{"formula": "orthorhombic TaTiSiGe", "sg": "Pmm2, orthorhombic", "xc": "DFT-PBEsol", "unit cell volume (Z = 2) [Å³]": 124.1}
{"formula": "trigonal Hf3C2", "sg": "P-3m1, trigonal", "xc": "DFT-r2SCAN", "unit cell volume (5 atoms) [Å³]": 74.34, "volume per atom [Å³]": 14.87}
{"formula": "hexagonal ZnIn2S4", "sg": "P-3m1", "xc": "r2SCAN+rVV10", "cell volume V [Å³]": 323.5, "number of formula units Z": 2}
{"formula": "orthorhombic ordered Ba0.5Sr0.5ZrO3", "sg": "Amm2, orthorhombic", "xc": "DFT (LDA)", "unit cell volume [Å³]": 282.4, "number of atoms in the cell": 20, "volume per atom [Å³]": 14.12}
{"formula": "orthorhombic Hf2GeO6", "sg": "Immm, orthorhombic", "xc": "DFT-PBEsol", "unit cell volume (18 atoms) [Å³]": 183.7, "volume per atom [Å³]": 10.20}
{"formula": "IrCoNi2Si4", "sg": "Pm", "xc": "MACE-MPA-0 (machine-learned potential)", "cell volume (8 atoms) [Å³]": 101.3}
{"formula": "rhombohedral ordered In0.5Al0.5Te", "sg": "R3m, rhombohedral", "xc": "r2SCAN+rVV10", "unit cell volume (hexagonal axes) [Å³]": 398.8, "number of atoms in the cell": 12}
{"formula": "orthorhombic LiMgVF7", "sg": "C2221, orthorhombic", "xc": "PBE+U", "cell volume V [Å³]": 468.8, "number of atoms in the cell": 40, "volume per atom [Å³]": 11.72}
{"formula": "YB", "sg": "Cmcm", "xc": "WC", "unit cell volume (8 atoms) [Å³]": 141.9}
{"formula": "rhombohedral Sc2ZnGeO6", "sg": "R3, rhombohedral", "xc": "DFT (LDA)", "cell volume V (hexagonal axes) [Å³]": 312.3, "number of atoms in the cell": 30, "volume per atom [Å³]": 10.41}
{"formula": "rhombohedral Bi3ScO6", "sg": "R-3, rhombohedral", "xc": "HSEsol", "conventional cell volume (hexagonal axes) [Å³]": 938.4, "number of formula units Z": 6}
{"formula": "orthorhombic CsGeB3O7", "sg": "Pna21, orthorhombic", "xc": "r2SCANh", "cell volume [Å³]": 659.5, "number of formula units Z": 4}
{"formula": "brookite TiO2", "sg": "Pbca, orthorhombic", "xc": "Buckingham (force field)", "volume of the conventional unit cell [Å³]": 253.6, "number of formula units Z": 8, "volume per atom [Å³]": 10.57}
{"formula": "monoclinic Tl4SnS4", "sg": "P21, monoclinic", "xc": "DFT-r2SCAN", "cell volume [Å³]": 544.9, "number of atoms in the cell": 18, "volume per atom [Å³]": 30.27}
{"formula": "monoclinic AuCuSn2", "sg": "C2/m, monoclinic", "xc": "DFT-PBE", "unit cell volume [Å³]": 518.3, "number of formula units Z": 6, "volume per atom [Å³]": 21.60}
{"formula": "orthorhombic Nb2Ir5Al", "sg": "Pmmm, orthorhombic", "xc": "DFT-r2SCAN", "unit cell volume [Å³]": 119.9, "number of formula units Z": 1, "volume per atom [Å³]": 14.99}
{"formula": "orthorhombic NiIrSi", "sg": "Pnma, orthorhombic", "xc": "OFR2", "unit cell volume (12 atoms) [Å³]": 144.4}
{"formula": "tetragonal MoAs", "sg": "I41md, tetragonal", "xc": "DFT-PBEsol", "volume of the unit cell (8 atoms) [Å³]": 127.3}
{"formula": "monoclinic Zr2CoNi", "sg": "P21/m, monoclinic", "xc": "HISS", "unit cell volume [Å³]": 128.0, "number of atoms in the cell": 8}
{"formula": "monoclinic Cd3HgSb4S8Cl4", "sg": "Pm, monoclinic", "xc": "DFT-PBE", "cell volume [Å³]": 494.7, "number of formula units Z": 1}
{"formula": "MgH2", "sg": "Fm-3m", "xc": "PET-OMAD-S (machine-learned potential)", "unit cell volume [Å³]": 105.2, "number of formula units Z": 4}
{"formula": "orthorhombic TaMoC", "sg": "P21212, orthorhombic", "xc": "DFT-r2SCAN", "volume of the unit cell [Å³]": 156.5, "number of formula units Z": 4}
{"formula": "trigonal CuZr2NbS6", "sg": "P312, trigonal", "xc": "r2SCAN+rVV10", "volume of the unit cell [Å³]": 191.3, "number of atoms in the cell": 10}
{"formula": "tetragonal WMo", "sg": "P4/mmm, tetragonal", "xc": "MACE-MPA-0 (machine-learned potential)", "conventional cell volume [Å³]": 95.09, "number of formula units Z": 3}
{"formula": "CsGaSnS4", "sg": "P2/c", "xc": "r2SCAN+rVV10", "conventional cell volume [Å³]": 422.1, "number of formula units Z": 2, "volume per atom [Å³]": 30.15}
{"formula": "hexagonal NiSn", "sg": "P63/mmc, hexagonal", "xc": "DFT-PBEsol", "unit cell volume [Å³]": 67.04, "number of atoms in the cell": 4, "volume per atom [Å³]": 16.76}
{"formula": "tetragonal TaNb4W4", "sg": "I4/mmm, tetragonal", "xc": "DFT-r2SCAN", "unit-cell volume (Z = 2) [Å³]": 304.6}
{"formula": "L21 ZrPd2Sn", "xc": "DFT-r2SCAN", "conventional cell volume (Z = 4) [Å³]": 286.5}
{"formula": "monoclinic Pd8Cu3", "sg": "C2/m, monoclinic", "xc": "DFT-r2SCAN", "volume of the unit cell [Å³]": 311.1, "number of formula units Z": 2}
{"formula": "orthorhombic La9Ni5O19", "sg": "Fmm2, orthorhombic", "xc": "r2SCAN+U", "unit cell volume (132 atoms) [Å³]": 1885}
{"formula": "β-Nb3Br8", "xc": "vdW-DF2", "unit cell volume (hexagonal axes) [Å³]": 1892, "number of formula units Z": 6, "volume per atom [Å³]": 28.66}
{"formula": "chalcopyrite CuTlSe2", "xc": "DFT (LDA)", "unit cell volume (16 atoms) [Å³]": 387.6}